DFT results

We ran rev-vdW-DF2 on NiO (P4/nmm) and found that its volume of the unit cell (Z = 2) is 41.53 Å³.
When GeAs2S5 (P21/c) is calculated with r2SCAN+rVV10, the volume of the conventional unit cell (32 atoms) is 785.3 Å³.
When antimonselite (Sb2Se3) is calculated with r2SCAN+D3(BJ), the unit cell volume is 554.2 Å³, the number of formula units Z is 4 and the volume per atom is 27.71 Å³.
When InLuO3 (P63cm) is calculated with r2SCANh, the cell volume V (30 atoms) is 403.8 Å³ and the volume per atom is 13.46 Å³.